HSE06 run on V2Co3Al (P4/mmm) (remark: another spin order may be lower) finished: total magnetic moment = 4.27 μB/formula unit
HSE06 run on Fe3InPb2 (Cmmm) (remark: another spin order may be lower) finished: total magnetic moment = 8.64 μB/formula unit
r²SCAN run on Fe2Sn (R-3m) finished: total magnetic moment = 5.17 μB/formula unit
r2SCAN+rVV10 run on CuInTeS (I212121) finished: total magnetic moment = 0.00 μB/formula unit
r²SCAN run on Cu2Co2TeO6 (C2/m) (remark: another spin order may be lower) finished: total magnetic moment = 6.00 μB/formula unit
PBE run on TiTaV2O8 (P2/m) (remark: another spin order may be lower) finished: total magnetic moment = 2.99 μB/formula unit
r2SCAN+U run on MgNi7Ge12O32 (Cm) (remark: the magnetic order is undecided) finished: total magnetic moment = 2.00 μB/formula unit
r2SCAN+U+rVV10 run on Ta2VO7 (P21) (remark: the magnetic order is undecided) finished: total magnetic moment = 1.0 μB/formula unit
r2SCAN+rVV10 run on Ba3Bi2Se6 (C2/m) finished: total magnetic moment = 0.00 μB/formula unit
LDA run on CoGaGe (P4/nmm) finished: total magnetic moment = 0.41 μB/formula unit
PBEsol run on NaPd3AsP5 (P21/c) finished: total magnetic moment = 0.00 μB/formula unit
PBEsol run on CoNiPd2 (P-6m2) (remark: doubtful: two programs disagree under PBEsol; another spin order may be lower) finished: total magnetic moment = 3.24 μB/formula unit
r2SCAN+rVV10 run on RbHgS (C2/c) finished: total magnetic moment = 0.00 μB/formula unit
r2SCAN+D4 run on (C4H8O2)(Cl2) (C2/m) finished: total magnetic moment = 0.00 μB/formula unit
LDA run on MoGa2As4 (P-6m2) finished: total magnetic moment = 0.00 μB/formula unit
r²SCAN run on PbTi2SnO6 (P4mm) finished: total magnetic moment = 0.00 μB/formula unit